Computed values

| Formula | Symmetry | Case | Method | Remark | Result |
|---|---|---|---|---|---|
| RbAuTe | Pmma | holes | HSE06 with spin–orbit coupling | - | Seebeck coefficient α for a doping density of 1e+18/cm³ at 900 K 661 μV K⁻¹; Seebeck coefficient α for a doping density of 1e+19/cm³ at 900 K 464 μV K⁻¹; Seebeck coefficient α for a doping density of 1e+20/cm³ at 900 K 267 μV K⁻¹; Seebeck coefficient α for a doping density of 1e+21/cm³ at 900 K 83 μV K⁻¹ |
| CsCu2Sc3Te6 | C2/m, #12 | holes | HSE06 with spin–orbit coupling | - | Seebeck coefficient α for a doping density of 1e+18/cm³ at 900 K 108 μV K⁻¹; Seebeck coefficient α for a doping density of 1e+19/cm³ at 900 K 247 μV K⁻¹; Seebeck coefficient α for a doping density of 1e+20/cm³ at 900 K 144 μV K⁻¹ |
| AgAu3S2 | R-3m, #166 | CB electrons | r2SCAN with spin–orbit coupling | - | Seebeck coefficient α for a doping density of 1e+18/cm³ at 900 K -637 μV K⁻¹; Seebeck coefficient α for a doping density of 1e+19/cm³ at 900 K -441 μV K⁻¹; Seebeck coefficient α for a doping density of 1e+20/cm³ at 900 K -264 μV K⁻¹; Seebeck coefficient α for a doping density of 1e+21/cm³ at 900 K -135 μV K⁻¹ |
| Ba2Ta2O7 | Imma, #74 | CB electrons | HSE06 with spin–orbit coupling | - | Seebeck coefficient α for a doping density of 1e+18/cm³ at 900 K -631 μV K⁻¹; Seebeck coefficient α for a doping density of 1e+19/cm³ at 900 K -434 μV K⁻¹; Seebeck coefficient α for a doping density of 1e+20/cm³ at 900 K -248 μV K⁻¹; Seebeck coefficient α for a doping density of 1e+21/cm³ at 900 K -103 μV K⁻¹ |
| Sr2ScAlSe5 | Cmc2_1, #36 | CB electrons | HSE06 with spin–orbit coupling | - | Seebeck coefficient α for a doping density of 1e+18/cm³ at 900 K -589 μV K⁻¹; Seebeck coefficient α for a doping density of 1e+19/cm³ at 900 K -391 μV K⁻¹; Seebeck coefficient α for a doping density of 1e+20/cm³ at 900 K -201 μV K⁻¹; Seebeck coefficient α for a doping density of 1e+21/cm³ at 900 K -49 μV K⁻¹ |
| trigonal elemental selenium | - | CB electrons | r2SCAN with spin–orbit coupling | The undoped crystal's own electrons and holes change the coefficient by 10 μV/K or more up to 10¹⁸ per cm³ at 900 K, and the second set's often at heavier doping and lower temperature too. Those values hang on the gap, and on giving electrons and holes the same relaxation time. r2SCAN usually makes a gap too narrow. HSE06 gives these bands a gap of 1.54 eV | Seebeck coefficient α for a doping density of 1e+18/cm³ at 900 K -530 μV K⁻¹; Seebeck coefficient α for a doping density of 1e+19/cm³ at 900 K -385 μV K⁻¹; Seebeck coefficient α for a doping density of 1e+20/cm³ at 900 K -219 μV K⁻¹; Seebeck coefficient α for a doping density of 1e+21/cm³ at 900 K -136 μV K⁻¹ |
| Cu2HgSnTe4 | I-42m | electrons | r2SCAN with spin–orbit coupling | The undoped crystal's own electrons and holes change the coefficient by 10 μV/K or more up to 10¹⁹ per cm³ at 300 K, up to 10²⁰ at 600 K and up to 10²⁰ at 900 K, and the second set's often at heavier doping and lower temperature too. Those values hang on the overlap, and on giving electrons and holes the same relaxation time. r2SCAN can close a real gap. HSE06 gives these bands a gap of 0.19 eV | Seebeck coefficient α for a doping density of 1e+18/cm³ at 900 K -24 μV K⁻¹; Seebeck coefficient α for a doping density of 1e+19/cm³ at 900 K -29 μV K⁻¹; Seebeck coefficient α for a doping density of 1e+20/cm³ at 900 K -64 μV K⁻¹; Seebeck coefficient α for a doping density of 1e+21/cm³ at 900 K -49 μV K⁻¹ |
| SrSnS2 | P2_1/c, #14 | CB electrons | HSE06 with spin–orbit coupling | - | Seebeck coefficient α for a doping density of 1e+18/cm³ at 900 K -634 μV K⁻¹; Seebeck coefficient α for a doping density of 1e+19/cm³ at 900 K -436 μV K⁻¹; Seebeck coefficient α for a doping density of 1e+20/cm³ at 900 K -244 μV K⁻¹; Seebeck coefficient α for a doping density of 1e+21/cm³ at 900 K -92 μV K⁻¹ |
| magnesium dinitrate | Pa-3, #205 | CB electrons | HSE06 with spin–orbit coupling | The electrons are so heavy that they may hop rather than move in bands, which the calculation assumes | Seebeck coefficient α for a doping density of 1e+18/cm³ at 900 K -898 μV K⁻¹; Seebeck coefficient α for a doping density of 1e+19/cm³ at 900 K -700 μV K⁻¹; Seebeck coefficient α for a doping density of 1e+20/cm³ at 900 K -501 μV K⁻¹; Seebeck coefficient α for a doping density of 1e+21/cm³ at 900 K -302 μV K⁻¹ |
| K2Se2O7 | C2/c | holes | r2SCAN with spin–orbit coupling | The holes are so heavy that they may hop rather than move in bands, which the calculation assumes | Seebeck coefficient α for a doping density of 1e+18/cm³ at 900 K 865 μV K⁻¹; Seebeck coefficient α for a doping density of 1e+19/cm³ at 900 K 667 μV K⁻¹; Seebeck coefficient α for a doping density of 1e+20/cm³ at 900 K 468 μV K⁻¹; Seebeck coefficient α for a doping density of 1e+21/cm³ at 900 K 269 μV K⁻¹ |
| Ba2GaSnP | P21/m | electrons | HSE06 with spin–orbit coupling | - | Seebeck coefficient α for a doping density of 1e+18/cm³ at 900 K 52 μV K⁻¹; Seebeck coefficient α for a doping density of 1e+20/cm³ at 900 K -216 μV K⁻¹; Seebeck coefficient α for a doping density of 1e+21/cm³ at 900 K -93 μV K⁻¹ |
| CuAlSnSe4 | I-4, #82 | CB electrons | r2SCAN with spin–orbit coupling | The undoped crystal's own electrons and holes change the coefficient by 10 μV/K or more up to 10¹⁸ per cm³ at 900 K, and the second set's often at heavier doping and lower temperature too. Those values hang on the gap, and on giving electrons and holes the same relaxation time. r2SCAN usually makes a gap too narrow. HSE06 gives these bands a gap of 1.52 eV | Seebeck coefficient α for a doping density of 1e+18/cm³ at 900 K -510 μV K⁻¹; Seebeck coefficient α for a doping density of 1e+19/cm³ at 900 K -373 μV K⁻¹; Seebeck coefficient α for a doping density of 1e+20/cm³ at 900 K -221 μV K⁻¹; Seebeck coefficient α for a doping density of 1e+21/cm³ at 900 K -106 μV K⁻¹ |
| lanthanum polyphosphate | C222_1, #20 | CB electrons | r2SCAN with spin–orbit coupling | The electrons are so heavy that they may hop rather than move in bands, which the calculation assumes | Seebeck coefficient α for a doping density of 1e+18/cm³ at 900 K -845 μV K⁻¹; Seebeck coefficient α for a doping density of 1e+19/cm³ at 900 K -646 μV K⁻¹; Seebeck coefficient α for a doping density of 1e+20/cm³ at 900 K -448 μV K⁻¹; Seebeck coefficient α for a doping density of 1e+21/cm³ at 900 K -248 μV K⁻¹ |
| LaTaS4 | I4_1/amd, #141 | holes | HSE06 with spin–orbit coupling | - | Seebeck coefficient α for a doping density of 1e+18/cm³ at 900 K 741 μV K⁻¹; Seebeck coefficient α for a doping density of 1e+19/cm³ at 900 K 542 μV K⁻¹; Seebeck coefficient α for a doping density of 1e+20/cm³ at 900 K 345 μV K⁻¹; Seebeck coefficient α for a doping density of 1e+21/cm³ at 900 K 156 μV K⁻¹ |
| Mg4P6N12Se | I-43m, #217 | holes | HSE06 with spin–orbit coupling | - | Seebeck coefficient α for a doping density of 1e+18/cm³ at 900 K 845 μV K⁻¹; Seebeck coefficient α for a doping density of 1e+19/cm³ at 900 K 647 μV K⁻¹; Seebeck coefficient α for a doping density of 1e+20/cm³ at 900 K 449 μV K⁻¹; Seebeck coefficient α for a doping density of 1e+21/cm³ at 900 K 254 μV K⁻¹ |
| Sr4Nb2O9 | P63/m | electrons | r2SCAN with spin–orbit coupling | - | Seebeck coefficient α for a doping density of 1e+18/cm³ at 900 K -765 μV K⁻¹; Seebeck coefficient α for a doping density of 1e+19/cm³ at 900 K -566 μV K⁻¹; Seebeck coefficient α for a doping density of 1e+20/cm³ at 900 K -368 μV K⁻¹; Seebeck coefficient α for a doping density of 1e+21/cm³ at 900 K -171 μV K⁻¹ |